compound  space group  case  theory  remark  result  measured
hcp Gd  P63/mmc  (10-11) surface  r2SCAN  -  work function 3.32 eV  Gd (hcp, P63/mmc): work function = 3.1 eV
LiYNpS4  Imma, no. 74  -  r2SCAN+rVV10  -  energy of formation -1.97 eV/atom  -
YAgSeS  R-3m, no. 166  -  r2SCAN  -  mean electron mass 0.40 m_e  -
CH4As2O  P-42_1m, no. 113  3 GPa  vdW-DF3-opt1  doubtful  mean electron mass 0.69 m_e  -
rhombohedral Cr2Se3  R-3  -  r2SCAN  -  mean phonon frequency 177 cm-1; Debye temperature of the mean phonon frequency 340 K; widest phonon gap 0 cm-1; zero point energy 32.9 meV/atom; isochoric specific heat at 298 K 0.342 J/(g K)  -
Zr2N2O(010) surface  C2/m, no. 12  6.4 Å thin film  PBEsol  -  surface energy 1.26 J/m2  -
Ti2Fe2RhPtAl2  P-4m2, no. 115  -  r2SCAN  -  site moments (Rh) -0.06 μB; site moments (Pt) 0.05 μB  -
PdNi2CuIn6  Pm  -  SevenNet-0 (machine-learned potential)  -  lowest optical phonon at the zone centre (negative if imaginary) 42.68 cm⁻¹  -
Ti3BO(023) surface  Cmcm, no. 63  -  PBEsol  -  surface energy 2.32 J/m2  -
PbZrO3  R-3, no. 148  free holes  HSE06 + SOC  -  Seebeck coefficient at 900 K (doping 1e+18 per cm³) 639 μV/K; Seebeck coefficient at 900 K (doping 1e+19 per cm³) 441 μV/K; Seebeck coefficient at 900 K (doping 1e+20 per cm³) 250 μV/K; Seebeck coefficient at 900 K (doping 1e+21 per cm³) 95 μV/K  -
Nb3SI4Cl3  P3m1, no. 156  -  r2SCAN+rVV10  -  volume 27.7 Å³/atom  -
BaAg2O2  I4_1/amd, no. 141  O self-interstitial, in equilibrium with the host's decomposition products  r2SCAN with HSE06 band edges  further charges may be stable  formation energy with Fermi level at valence band top (charge 0) 1.36 eV; formation energy with Fermi level at valence band top (charge -1) 3.03 eV; formation energy with Fermi level at valence band top (charge -2) 4.88 eV  -
YScMg2  Fm-3m, no. 225  -  r2SCAN  -  hydrostatic bulk modulus 47.2 GPa  -
P63mc CdSe(10-10) on C2/c SrGeO3(10-1)  -  -  r2SCAN+rVV10 with HSE06 band edges  -  valence offset (film less substrate) 2.12 eV; conduction offset (film less substrate) -1.70 eV  -
Cd2Zr3O8  C2/m, no. 12  +1.5% biaxial strain parallel to (010)  r2SCAN  doubtful  hole mass (harmonic mean over directions) 1.708 m_e  -
Sn2TeSe6  C2/m  -  r2SCAN+rVV10 and r2SCAN  -  strongest infrared line 74 cm-1; strongest infrared line's intensity 1096 km/mol; total infrared intensity 3495 km/mol; highest polar longitudinal frequency 252 cm-1  -